First-principles data

| formula | symmetry | theory | result |
|---|---|---|---|
| Sn3Ge5 (tin germanide) | No. 121 | HISS | cell volume 344.7 Å³; number of formula units Z 2 |
| TiZnCd2 intermetallic | No. 123 | SevenNet-l3i5 (machine-learned potential) | cell volume (4 atoms) 74.17 Å³; volume per atom 18.54 Å³ |
| hcp Y | P63/mmc | GGA-PBEsol | cell volume 62.53 Å³; number of atoms in the cell 2 |
| Cu4BrCl3 | P-43m | PBE+SOC | cell volume 166.2 Å³; number of formula units Z 1 |
| Hf3ZrN (hafnium zirconium nitride) | No. 10 | r²SCAN+rVV10 | cell volume 184.6 Å³; number of formula units Z 2; volume per atom 18.46 Å³ |
| Ga2Se3 (gallium selenide) | No. 148 | SevenNet-l3i5 (machine-learned potential) | cell volume (hexagonal axes) 687.9 Å³; number of atoms in the cell 30 |
| Na2Pt2B | P4/mbm | r²SCAN | cell volume 159.8 Å³; number of atoms in the cell 10 |
| BClBrI | No. 11 | PET-MAD-S 1.6+D3(BJ) (machine-learned potential) | cell volume (8 atoms) 254.1 Å³; volume per atom 31.76 Å³ |
| CdZnS2 (cadmium zinc sulfide) | No. 160 | HSE | cell volume (hexagonal axes) 543.5 Å³; number of formula units Z 6 |
| In2Sc4N3Sb3 | No. 156 | rVV10 | cell volume (12 atoms) 267.3 Å³ |
| Fe2Pd3Ag | P4/mmm | SevenNet-0 (machine-learned potential) | cell volume (6 atoms) 88.32 Å³ |
| Ag2AlGaO4 (silver aluminum gallium oxide) | No. 166 | GAM | cell volume (hexagonal axes) 297.3 Å³; number of formula units Z 3 |
| Cd2Zn3Se3Te2 | R3m | HSE | cell volume (hexagonal axes, 30 atoms) 832.6 Å³ |
| CdMg3S3Se | No. 160 | SevenNet-0 (machine-learned potential) | cell volume (hexagonal axes) 595.5 Å³; number of formula units Z 3 |
| CoZnTe2 | P-3m1 | RPBE | cell volume (Z = 1) 84.91 Å³ |
| CaLa2S4 (calcium lanthanum sulfide) | No. 122 | r²SCAN | cell volume (28 atoms) 660.1 Å³ |
| CsLiCd3O4 (cesium lithium cadmium oxide) | No. 8 | r²SCAN | cell volume (18 atoms) 287.6 Å³; volume per atom 15.98 Å³ |
| antiperovskite Y3AlC | - | AM05 | cell volume 113.3 Å³; number of atoms in the cell 5; volume per atom 22.66 Å³ |
| CsMn2P2 (cesium manganese phosphide) | No. 139 | r²SCAN | cell volume 243.5 Å³; number of atoms in the cell 10 |
| Ca2Pd3Sn2 intermetallic | No. 160 | GGA-PBEsol | cell volume (hexagonal axes) 435.9 Å³; number of atoms in the cell 21 |
| Cs2PoI6 | I4/m | PET-MAD-S 1.6 (machine-learned potential) | cell volume (Z = 2) 852.5 Å³ |
| CaMg2CdTe3Se | No. 1 | PET-OMat-S (machine-learned potential) | cell volume (Z = 2) 467.7 Å³ |
| Sr2Ti2P2OF2 | No. 139 | r²SCAN+rVV10 | cell volume (18 atoms) 302.5 Å³ |
| Pd4Ag4Au intermetallic | No. 139 | r²SCAN | cell volume (Z = 2) 290.9 Å³ |